{"formula": "orthorhombic NaCaTaO₄", "sg": "Cmcm, orthorhombic", "xc": "r2SCAN + SOC", "spin splitting of the valence band [meV]": 0.00, "coefficient α of the SOC-induced valence-band spin splitting [eV Å]": 0.00, "conduction-band spin splitting Δ_c [meV]": 0.00, "conduction-band spin-splitting constant α [eV Å]": 0.00}
{"formula": "hexagonal LiAtO₃", "sg": "P6₃, hexagonal", "xc": "r2SCAN + SOC", "spin splitting of the valence band [meV]": 56, "coefficient α of the SOC-induced valence-band spin splitting [eV Å]": 0.22, "conduction-band spin splitting Δ_c [meV]": 160, "conduction-band spin-splitting constant α [eV Å]": 1.2}
{"formula": "monoclinic C₁₃H₁₀BrN₃", "sg": "P2₁, monoclinic", "xc": "r2SCAN + SOC", "spin splitting of the valence band [meV]": 0.00, "conduction-band spin splitting Δ_c [meV]": 0.00}
{"formula": "rhombohedral Rb₂CeTe₃O₁₂", "sg": "R-3m, rhombohedral", "xc": "r2SCAN + SOC", "spin splitting of the valence band [meV]": 0.00, "coefficient α of the SOC-induced valence-band spin splitting [eV Å]": 0.00, "conduction-band spin splitting Δ_c [meV]": 0.00, "conduction-band spin-splitting constant α [eV Å]": 0.00}
{"formula": "C9H19O5P", "sg": "P-1", "xc": "r2SCAN + SOC", "spin splitting of the valence band [meV]": 0.00, "coefficient α of the SOC-induced valence-band spin splitting [eV Å]": 0.00, "conduction-band spin splitting Δ_c [meV]": 0.00, "conduction-band spin-splitting constant α [eV Å]": 0.00}
{"formula": "orthorhombic Cs₃VO₂S₂", "sg": "Imm2, orthorhombic", "xc": "r2SCAN + SOC", "spin splitting of the valence band [meV]": 13, "conduction-band spin splitting Δ_c [meV]": 1}
{"formula": "CaBiO2F", "sg": "P21/m", "xc": "r2SCAN + SOC", "spin splitting of the valence band [meV]": 0.00, "coefficient α of the SOC-induced valence-band spin splitting [eV Å]": 0.00, "conduction-band spin splitting Δ_c [meV]": 0.00, "conduction-band spin-splitting constant α [eV Å]": 0.00}
{"formula": "orthorhombic rubidium magnesium phosphate", "sg": "Pna2₁, orthorhombic", "xc": "r2SCAN + SOC", "spin splitting of the valence band [meV]": 0.00, "conduction-band spin splitting Δ_c [meV]": 0.00}
{"formula": "monoclinic Cs₂SiTeS₂", "sg": "C2/m, monoclinic", "xc": "r2SCAN + SOC", "spin splitting of the valence band [meV]": 0.00, "coefficient α of the SOC-induced valence-band spin splitting [eV Å]": 0.00, "conduction-band spin splitting Δ_c [meV]": 0.00, "conduction-band spin-splitting constant α [eV Å]": 0.00}
{"formula": "orthorhombic SrLuCuSeS₂", "sg": "Cmcm, orthorhombic", "xc": "r2SCAN + SOC", "spin splitting of the valence band [meV]": 0.00, "coefficient α of the SOC-induced valence-band spin splitting [eV Å]": 0.00, "conduction-band spin splitting Δ_c [meV]": 0.00, "conduction-band spin-splitting constant α [eV Å]": 0.00}
{"formula": "tetragonal BiInF₄", "sg": "I4₁/amd, tetragonal", "xc": "r2SCAN + SOC", "spin splitting of the valence band [meV]": 0.00, "coefficient α of the SOC-induced valence-band spin splitting [eV Å]": 0.00, "conduction-band spin splitting Δ_c [meV]": 0.00, "conduction-band spin-splitting constant α [eV Å]": 0.00}
{"formula": "NASICON-type lithium titanium phosphate", "xc": "r2SCAN + SOC", "spin splitting of the valence band [meV]": 0.00, "coefficient α of the SOC-induced valence-band spin splitting [eV Å]": 0.00, "conduction-band spin splitting Δ_c [meV]": 0.00, "conduction-band spin-splitting constant α [eV Å]": 0.00}
{"formula": "tetragonal KLi₂BN₂", "sg": "I4/mmm, tetragonal", "xc": "r2SCAN + SOC", "spin splitting of the valence band [meV]": 0.00, "coefficient α of the SOC-induced valence-band spin splitting [eV Å]": 0.00, "conduction-band spin splitting Δ_c [meV]": 0.00, "conduction-band spin-splitting constant α [eV Å]": 0.00}
{"formula": "orthorhombic TlNbV₂O₈", "sg": "Pnma, orthorhombic", "xc": "r2SCAN + SOC", "spin splitting of the valence band [meV]": 0.00, "coefficient α of the SOC-induced valence-band spin splitting [eV Å]": 0.00, "conduction-band spin splitting Δ_c [meV]": 0.00, "conduction-band spin-splitting constant α [eV Å]": 0.00}
{"formula": "tetragonal CsGeIBr₂", "sg": "P4/mmm, tetragonal", "xc": "r2SCAN + SOC", "spin splitting of the valence band [meV]": 0.00, "coefficient α of the SOC-induced valence-band spin splitting [eV Å]": 0.00, "conduction-band split-off energy [eV]": 0.20, "conduction-band spin splitting Δ_c [meV]": 0.00, "conduction-band spin-splitting constant α [eV Å]": 0.00}
{"formula": "AuInSnSe3", "sg": "Cmcm", "xc": "r2SCAN + SOC", "spin splitting of the valence band [meV]": 0.00, "coefficient α of the SOC-induced valence-band spin splitting [eV Å]": 0.00, "conduction-band spin splitting Δ_c [meV]": 0.00, "conduction-band spin-splitting constant α [eV Å]": 0.00}